{"compound": "CaLaPt", "space_group": "P4/mmm", "method": "the Boltzmann equation for a metal (on r2SCAN's electron-phonon coupling, with PBEsol's spin-orbit correction)", "mean free path of electrons at 300 K [nm]": 8.7, "phonon-limited resistivity at 300 K [μΩ cm]": 28.02, "resistivity at 300 K of a square wire 8 nm wide in r2SCAN, with any correction for spin-orbit coupling [μΩ cm]": 36.3, "Drude lifetime of the electrons at 300 K in r2SCAN, with any correction for spin-orbit coupling [fs]": 13.8, "ratio of the highest to the lowest resistivity by direction in r2SCAN, with any correction for spin-orbit coupling": 2.89, "phonon-limited resistivity at 300 K along the best direction in r2SCAN, with any correction for spin-orbit coupling [μΩ cm]": 21.91}
{"compound": "Na2Sr2N", "space_group": "P-3m1", "method": "phonons alone in PBEsol, at 300 K", "mean free path of electrons at 300 K [nm]": 20.8}